Calculated properties

r2SCAN+U+rVV10 gives Cs3NaMn2Cl9 (space group P-3m1) a formation energy relative to the convex hull of 0.0 meV per atom, a density of states at the Fermi energy of 0.15 per eV per atom, an unenhanced Sommerfeld coefficient γ of 5.4 mJ/(mol K²) and a ρ_calc of 3.54 g cm⁻³.
DFT-r2SCAN gives Na3BeAlSi2O8 (space group P21212) a lattice vibrational entropy at 50 K of 10 J/(mol K), a lattice vibrational entropy at 100 K of 52 J/(mol K), a lattice vibrational entropy at 200 K of 152 J/(mol K), a lattice vibrational entropy at 298 K of 240 J/(mol K), a lattice vibrational entropy at 600 K of 446 J/(mol K) and a lattice vibrational entropy at 1000 K of 621 J/(mol K).
PBEsol+DMFT predicts that Rh2Ni3 (space group Immm) has an electronic specific heat coefficient C_el/T of 36.885 mJ/(mol K²).
PBEsol+DMFT gives VCo2 (space group Fd-3m) an electronic specific heat coefficient C_el/T of 20.754 mJ/(mol K²).